Within GGA-PBEsol, Cu1 Mo6 Pt1 (Pm-3, #200) is found to have a ν_H of 0.323, a longitudinal wave speed c_L in a polycrystal of 6.006 km s⁻¹, a polycrystalline shear wave velocity of 3.070 km s⁻¹ and a θ_D from the mean sound velocity of 416.9 K. Within GGA-PBEsol, K2NbBiO6 (Fm-3m) is found to have a ν_H of 0.229, a longitudinal wave speed c_L in a polycrystal of 6.901 km s⁻¹, a polycrystalline shear wave velocity of 4.091 km s⁻¹ and a θ_D from the mean sound velocity of 565.9 K. Within GGA-PBEsol, LiGaC4N4 (P-43m) is found to have a ν_H of 0.439, a longitudinal wave speed c_L in a polycrystal of 4.520 km s⁻¹, a polycrystalline shear wave velocity of 1.486 km s⁻¹ and a θ_D from the mean sound velocity of 183.3 K. Within GGA-PBEsol, LuCu6Se8 (Fm-3m) is found to have a ν_H of 0.412, a longitudinal wave speed c_L in a polycrystal of 3.850 km s⁻¹, a polycrystalline shear wave velocity of 1.488 km s⁻¹ and a θ_D from the mean sound velocity of 170.9 K. In1 Nb6 Ti1 (Pm-3, #200) was studied in GGA-PBEsol, where its ν_H equals 0.346, its longitudinal wave speed c_L in a polycrystal equals 5.418 km s⁻¹, its polycrystalline shear wave velocity equals 2.627 km s⁻¹ and its θ_D from the mean sound velocity equals 336.4 K. Within r²SCAN, CaCu4In (F-43m) is found to have a ν_H of 0.312, a longitudinal wave speed c_L in a polycrystal of 4.558 km s⁻¹, a polycrystalline shear wave velocity of 2.381 km s⁻¹ and a θ_D from the mean sound velocity of 317.8 K. Cs2 I6 Th1 (Fm-3m, #225) was studied in GGA-PBEsol, where its ν_H equals 0.287, its longitudinal wave speed c_L in a polycrystal equals 1.850 km s⁻¹, its polycrystalline shear wave velocity equals 1.012 km s⁻¹ and its θ_D from the mean sound velocity equals 93.30 K.